We ran DFT-r2SCAN on Li3Mn2NpS6 (C2/m) and found that its distance to the convex hull is 11 meV per atom, its E_coh per atom is 4.20 eV atom⁻¹, its total DOS at the Fermi energy is 0.45 per eV per atom, its Sommerfeld constant without mass enhancement is 12.6 mJ/(mol K²), its ρ is 4.29 g cm⁻³ and its formation energy with SOC is -1.420 eV atom⁻¹.

We ran r2SCAN, harmonic, at constant volume on BiGaO3 (R3c) and found that its constant-volume heat capacity at 298 K (r2SCAN, harmonic approximation) is 101.0 J/(mol K).

We ran PBEsol+DMFT on FeIr8 (I4/mmm) ((001)-plane biaxial strain: +3%) and found that its coefficient of the T-linear term in the electronic heat capacity is 35.325 mJ/(mol K²).

When AgAl5Se8 (P-42m) is calculated with r2SCAN+rVV10, the phonon entropy at 50 K is 63 J/(mol K), the phonon entropy at 100 K is 167 J/(mol K), the phonon entropy at 200 K is 336 J/(mol K), the phonon entropy at 298 K is 456 J/(mol K), the phonon entropy at 600 K is 687 J/(mol K) and the phonon entropy at 1000 K is 862 J/(mol K).

We ran PET-OMAD-S (machine-learned potential) on MgBeSi2P4 (I-4) and found that its linear CTE α_avg (300 K) is 3.071 ppm/K, its overall Grueneisen parameter (T = 300 K) is 0.435, its C_p at 300 K is 160.08 J/(mol K) and its entropy (298.15 K) is 158.40 J/(mol K).

We ran DFT-r2SCAN on Ba6PdAu2 (P21/c) and found that its distance to the convex hull is 16 meV per atom, its E_coh per atom is 3.09 eV atom⁻¹, its total DOS at the Fermi energy is 0.83 per eV per atom, its Sommerfeld constant without mass enhancement is 17.64 mJ/(mol K²), its ρ is 5.49 g cm⁻³ and its formation energy with SOC is -0.511 eV atom⁻¹.

When Ti2Mo6Al (C2/m) is calculated with DFT-r2SCAN, the distance to the convex hull is 85 meV per atom, the E_coh per atom is 5.32 eV atom⁻¹, the total DOS at the Fermi energy is 0.68 per eV per atom, the Sommerfeld constant without mass enhancement is 14.31 mJ/(mol K²) and the ρ is 8.25 g cm⁻³.

When MnP-type vanadium monosulfide (VS) ((001)-plane biaxial strain: -1%) is calculated with PBEsol+DMFT, the coefficient of the T-linear term in the electronic heat capacity is 6.840 mJ/(mol K²).

When TiCr (P63/mmc) is calculated with DFT-r2SCAN, the distance to the convex hull is 159 meV per atom, the E_coh per atom is 3.93 eV atom⁻¹, the total DOS at the Fermi energy is 0.40 per eV per atom, the Sommerfeld constant without mass enhancement is 1.90 mJ/(mol K²) and the ρ is 5.48 g cm⁻³.

We ran DFT-r2SCAN on LiMgZnF6 (P42nm) and found that its distance to the convex hull is 43 meV per atom, its E_coh per atom is 3.92 eV atom⁻¹, its total DOS at the Fermi energy is 0.70 per eV per atom, its Sommerfeld constant without mass enhancement is 14.94 mJ/(mol K²) and its ρ is 3.65 g cm⁻³.

We ran DFT-r2SCAN on Zr2Co2Zn3 (C2/m) and found that its distance to the convex hull is 85 meV per atom, its E_coh per atom is 3.83 eV atom⁻¹, its total DOS at the Fermi energy is 0.53 per eV per atom, its Sommerfeld constant without mass enhancement is 8.75 mJ/(mol K²) and its ρ is 7.64 g cm⁻³.

We ran DFT-r2SCAN on LaCoNi2 (R-3m) and found that its distance to the convex hull is 42 meV per atom, its E_coh per atom is 4.66 eV atom⁻¹, its total DOS at the Fermi energy is 0.63 per eV per atom, its Sommerfeld constant without mass enhancement is 5.92 mJ/(mol K²) and its ρ is 7.43 g cm⁻³.